Calculated properties

crystal & space group & functional & result \\
\hline
cubic Al2Co & Fm-3m & PBEsol+DMFT & electronic heat capacity coefficient γ 5.622 mJ/(mol K²) \\
orthorhombic AlBa2MgTe5 & Cmc21 & r2SCAN+rVV10 & energy above hull 96 meV/atom; cohesive energy 3.76 eV/atom; states at Fermi level 0.50 per eV per atom; unenhanced Sommerfeld coefficient 10.62 mJ/(mol K²); density 5.21 g/cm³; formation energy with spin-orbit coupling -1.262 eV/atom \\
cubic MoRhTiV & F-43m & DFT (r2SCAN) & energy above hull 52 meV/atom; cohesive energy 5.55 eV/atom; states at Fermi level 0.39 per eV per atom; unenhanced Sommerfeld coefficient 3.68 mJ/(mol K²); density 8.60 g/cm³ \\
cubic Cu6CmO8Cl & Fm-3m & DFT (r2SCAN) & energy above hull 0.0 meV/atom; cohesive energy 4.41 eV/atom; states at Fermi level 0.14 per eV per atom; unenhanced Sommerfeld coefficient 0.40 ×10⁻⁴ k_B/K per atom; density 6.64 g/cm³; net moment 7 μB per formula unit \\
SrCa2Nb3O9 & P-3m1 & PBEsol+DMFT & electronic heat capacity coefficient γ 11.10 mJ/(mol K²) \\
hexagonal GeLuRu & P-62m & ab initio molecular dynamics (r2SCAN, at a learned potential's melting point) & heat of fusion by ab initio dynamics 105.0 kJ/mol; change of volume on melting 10.2 %; volume of the crystal at the calculated melting point, by ab initio dynamics 18.56 Å³ per atom; density of the melt at the calculated melting point, by ab initio dynamics 9.44 g/cm³; mean diffusion coefficient of the melt's atoms at the calculated melting point, by ab initio dynamics 1.1 10⁻⁵ cm²/s; density of states at the Fermi level of the melt at the calculated melting point, by ab initio dynamics 0.68 per eV and atom \\
monoclinic CrO4Re & C2/m & r2SCAN+U & isochoric heat capacity (50 K) 8.4 J/(mol K); isochoric heat capacity (100 K) 32.4 J/(mol K); isochoric heat capacity (200 K) 78.0 J/(mol K); isochoric heat capacity (298 K) 106.2 J/(mol K); isochoric heat capacity (600 K) 135.6 J/(mol K); isochoric heat capacity (1000 K) 144.6 J/(mol K) \\
monoclinic HfSe8TaTi2 & C2/m & PBEsol+DMFT & electronic heat capacity coefficient γ 14.00 mJ/(mol K²) \\
orthorhombic CaCuP2 & Fmm2 & DFT (r2SCAN) & energy above hull 97 meV/atom; cohesive energy 3.88 eV/atom; states at Fermi level 0.42 per eV per atom; unenhanced Sommerfeld coefficient 3.92 mJ/(mol K²); density 3.83 g/cm³ \\
Ca3PCl3 & Pm-3m & r2SCAN+rVV10 & isochoric heat capacity (50 K) 46.9 J/(mol K); isochoric heat capacity (100 K) 107.1 J/(mol K); isochoric heat capacity (200 K) 151.2 J/(mol K); isochoric heat capacity (298 K) 163.1 J/(mol K); isochoric heat capacity (600 K) 171.5 J/(mol K); isochoric heat capacity (1000 K) 173.6 J/(mol K) \\
orthorhombic C3PY5 & Pbam & PET-MAD, harmonic, at constant volume, on a structure that the potential relaxed and DFT didn't & harmonic heat capacity at 298 K by a learned potential 198.0 J/(mol K) \\
orthorhombic Ga2La6Si & Immm & DFT (r2SCAN) & energy above hull 82 meV/atom; cohesive energy 4.22 eV/atom; states at Fermi level 0.91 per eV per atom; unenhanced Sommerfeld coefficient 19.35 mJ/(mol K²); density 5.99 g/cm³ \\
monoclinic Ca2Rh2Zn3 & C2/m & DFT (r2SCAN) & energy above hull 16 meV/atom; cohesive energy 3.26 eV/atom; states at Fermi level 0.42 per eV per atom; unenhanced Sommerfeld coefficient 6.86 mJ/(mol K²); density 5.98 g/cm³ \\
tetragonal CuPd12Pt3 & P4/mmm & DFT (r2SCAN) & energy above hull 15 meV/atom; cohesive energy 4.41 eV/atom; states at Fermi level 1.29 per eV per atom; unenhanced Sommerfeld coefficient 48.8 mJ/(mol K²); density 13.49 g/cm³; formation energy with spin-orbit coupling -0.031 eV/atom \\
cubic CrRh3 & Pm-3m & DFT (r2SCAN) & vibrational entropy (50 K) 6.0 J/(mol K); vibrational entropy (100 K) 33.2 J/(mol K); vibrational entropy (200 K) 84.8 J/(mol K); vibrational entropy (298 K) 121.2 J/(mol K); vibrational entropy (600 K) 188.4 J/(mol K); vibrational entropy (1000 K) 238.8 J/(mol K) \\
monoclinic Pt10TaTi & C2/m & PBEsol+DMFT & electronic heat capacity coefficient γ 22.32 mJ/(mol K²) \\